1. In₂Pa₂Se₅ (indium protactinium selenide) (Cmce, no. 64): r²SCAN+rVV10 In 5s orbital occupancy per atom 1.9, band center ε_5s − E_VBM of occupied In states -3.71 eV, In 5p orbital occupancy per atom 1.0, Pa 6d orbital occupancy per atom 2.5, Pa 5f orbital occupancy per atom 1.8, band center ε_5f − E_VBM of occupied Pa states -1.46 eV
2. C₉H₁₁Cu₂N₁₅ (P1̄, no. 2): r²SCAN+rVV10 H 1s orbital occupancy per atom 0.7, band center ε_1s − E_VBM of occupied H states -7.35 eV
3. TaK₂FrPo₄ (I4̄2m, no. 121): r²SCAN+rVV10 K 3p orbital occupancy per atom 6.0, band center ε_3p − E_VBM of occupied K states -14.27 eV, Ta 5d orbital occupancy per atom 3.7, band center ε_5d − E_VBM of occupied Ta states -1.86 eV, Po 6p orbital occupancy per atom 4.7, band center ε_6p − E_VBM of occupied Po states -1.49 eV
4. TaP4 (C2/c): r2SCAN Ta 5d orbital occupancy per atom 4.3, normalized first moment of the occupied Ta 5d projected density of states about EF -2.53 eV, P 3p orbital occupancy per atom 3.4, normalized first moment of the occupied P 3p projected density of states about EF -4.71 eV
5. Ga₂BaSi₂O₈ (P2₁/c, no. 14): r2SCAN Ba 5p orbital occupancy per atom 5.9, band center ε_5p − E_VBM of occupied Ba states -9.91 eV, Ga 4s orbital occupancy per atom 0.5, band center ε_4s − E_VBM of occupied Ga states -5.96 eV, Ga 4p orbital occupancy per atom 0.8, band center ε_4p − E_VBM of occupied Ga states -3.42 eV
6. ThTl2Po3 (C2/m): r²SCAN+rVV10 Tl 6p orbital occupancy per atom 1.1, band center ε_6p − E_VBM of occupied Tl states -3.32 eV, Po 6p orbital occupancy per atom 4.3, band center ε_6p − E_VBM of occupied Po states -1.94 eV
7. La₃CoInS₇ (lanthanum cobalt indium sulfide) (P6₃, no. 173): r2SCAN La 5d orbital occupancy per atom 1.7, La 4f orbital occupancy per atom 0.2, band center ε_4f − E_VBM of occupied La states -1.62 eV, Co 3d orbital occupancy per atom 7.4, band center ε_3d − E_VBM of occupied Co states -2.44 eV, In 5s orbital occupancy per atom 0.9
8. Tl2VCl5F (I4mm): r²SCAN+U+rVV10 Tl 6s orbital occupancy per atom 2.0, band center ε_6s − E_VBM of occupied Tl states -3.02 eV, Tl 6p orbital occupancy per atom 0.5, band center ε_6p − E_VBM of occupied Tl states -2.60 eV, V 3d orbital occupancy per atom 3.1, band center ε_3d − E_VBM of occupied V states -3.10 eV
9. MnSb₂O₆Te (C2/c, no. 15): r²SCAN+U O 2p orbital occupancy per atom 5.0, band center ε_2p − E_VBM of occupied O states -3.70 eV, Te 5s orbital occupancy per atom 1.4, band center ε_5s − E_VBM of occupied Te states -8.88 eV, Te 5p orbital occupancy per atom 1.9, band center ε_5p − E_VBM of occupied Te states -4.82 eV
10. Mg₆GaBi₃ intermetallic (Pbam, no. 55): r²SCAN+rVV10 Ga 4s orbital occupancy per atom 1.7, normalized first moment of the occupied Ga 4s projected density of states about EF -6.39 eV, Ga 4p orbital occupancy per atom 3.4, normalized first moment of the occupied Ga 4p projected density of states about EF -2.37 eV, Bi 6s orbital occupancy per atom 1.9, normalized first moment of the occupied Bi 6s projected density of states about EF -11.31 eV
11. KCrVBr₆ (potassium chromium vanadium bromide) (P3̄1c, no. 163): r²SCAN+U+rVV10 K 3p orbital occupancy per atom 6.0, band center ε_3p − E_VBM of occupied K states -13.36 eV, Cr 3d orbital occupancy per atom 4.5, band center ε_3d − E_VBM of occupied Cr states -3.31 eV, V 3d orbital occupancy per atom 3.6, band center ε_3d − E_VBM of occupied V states -0.81 eV
12. Sc4In2O (I4/mmm): r2SCAN Sc 3d orbital occupancy per atom 1.7, normalized first moment of the occupied Sc 3d projected density of states about EF -2.01 eV, In 5s orbital occupancy per atom 1.3, normalized first moment of the occupied In 5s projected density of states about EF -5.92 eV, In 5p orbital occupancy per atom 2.8, normalized first moment of the occupied In 5p projected density of states about EF -1.76 eV
13. CaPtAs (calcium platinum arsenide) (I4₁md, no. 109): r2SCAN Pt 5d orbital occupancy per atom 9.2, normalized first moment of the occupied Pt 5d projected density of states about EF -3.36 eV, As 4s orbital occupancy per atom 1.7, normalized first moment of the occupied As 4s projected density of states about EF -11.55 eV, As 4p orbital occupancy per atom 4.1, normalized first moment of the occupied As 4p projected density of states about EF -3.50 eV
14. Rb₃CmV₂O₈ (P3̄m1, no. 164): r2SCAN Rb 4p orbital occupancy per atom 6.0, band center ε_4p − E_VBM of occupied Rb states -9.54 eV, Cm 6d PDOS per atom integrated over occupied states 1.2, ε_6d − E_VBM (Cm, occupied states) -3.23 eV, Cm 5f PDOS per atom integrated over occupied states 7.1, ε_5f − E_VBM (Cm, occupied states) -0.67 eV
15. Ti4Ni3Cu (P2): r2SCAN Ti 3d orbital occupancy per atom 3.0, normalized first moment of the occupied Ti 3d projected density of states about EF -2.07 eV, Ni 3d orbital occupancy per atom 8.8, normalized first moment of the occupied Ni 3d projected density of states about EF -2.45 eV, Cu 3d orbital occupancy per atom 9.6, normalized first moment of the occupied Cu 3d projected density of states about EF -3.77 eV
16. Cs₂TlAcCl₆ (cesium thallium actinium chloride) (P2₁/c, no. 14): r²SCAN+rVV10 Ac 5f orbital occupancy per atom 0.4, band center ε_5f − E_VBM of occupied Ac states -1.42 eV, Cl 3p orbital occupancy per atom 5.5, band center ε_3p − E_VBM of occupied Cl states -1.57 eV
17. TiVO₄ (titanium vanadium oxide) (C222₁, no. 20): r²SCAN+U Ti 3d orbital occupancy per atom 1.9, band center ε_3d − E_VBM of occupied Ti states -4.76 eV, V 3d orbital occupancy per atom 2.9, band center ε_3d − E_VBM of occupied V states -3.77 eV, O 2p orbital occupancy per atom 4.9, band center ε_2p − E_VBM of occupied O states -3.95 eV
18. CeMn₄S₈ (cerium manganese sulfide) (R3̄m, no. 166): r2SCAN Ce 5d orbital occupancy per atom 1.9, Ce 4f orbital occupancy per atom 1.1, normalized first moment of the occupied Ce 4f projected density of states about EF -1.18 eV, Mn 3d orbital occupancy per atom 5.3, normalized first moment of the occupied Mn 3d projected density of states about EF -3.55 eV, S 3p orbital occupancy per atom 4.7
19. K₂Am₂Ti₃O₁₀ (potassium americium titanium oxide) (Fmm2, no. 42): r2SCAN Ti 3d orbital occupancy per atom 2.0, band center ε_3d − E_VBM of occupied Ti states -4.44 eV, O 2p orbital occupancy per atom 4.9, band center ε_2p − E_VBM of occupied O states -3.54 eV
20. Rb₃La₃PuO₈ (rubidium lanthanum plutonium oxide) (R3̄m, no. 166): r²SCAN+U Pu 6d orbital occupancy per atom 1.4, band center ε_6d − E_VBM of occupied Pu states -2.93 eV, Pu 5f orbital occupancy per atom 4.8, band center ε_5f − E_VBM of occupied Pu states -1.22 eV, O 2p orbital occupancy per atom 4.9, band center ε_2p − E_VBM of occupied O states -2.21 eV
21. C₁₁H₁₃BrO₃ (C2, no. 5): r²SCAN+rVV10 Br 4p orbital occupancy per atom 5.0, band center ε_4p − E_VBM of occupied Br states -2.05 eV
22. La8Mg2In (C2/m): r2SCAN In 5p orbital occupancy per atom 2.2, normalized first moment of the occupied In 5p projected density of states about EF -1.31 eV
23. W₃Ru₃Ir₂ intermetallic (Pmmm, no. 47): r2SCAN W 5d orbital occupancy per atom 4.8, normalized first moment of the occupied W 5d projected density of states about EF -3.21 eV, Ru 4d orbital occupancy per atom 7.2, normalized first moment of the occupied Ru 4d projected density of states about EF -2.98 eV, Ir 5d orbital occupancy per atom 7.8, normalized first moment of the occupied Ir 5d projected density of states about EF -3.64 eV
24. Ni2MnTe3 (C2/m): r2SCAN Te 5p orbital occupancy per atom 4.4, normalized first moment of the occupied Te 5p projected density of states about EF -3.49 eV